Computed values

Formula & Symmetry & Functional & Result \\
\hline
Sc5Ru4Au & P4/mmm & DFT (PBEsol) & ρ 8.36 g/cm^3; energy relative to competing phases 5 meV/atom; density of states at the Fermi level 0.51 per eV per atom \\
Nb4SiTe4 & Pbam & r2SCAN meta-GGA & ρ 5.99 g/cm^3; energy relative to competing phases -122 meV/atom; cohesion energy 5.11 eV atom⁻¹; density of states at the Fermi level 0.13 per eV per atom \\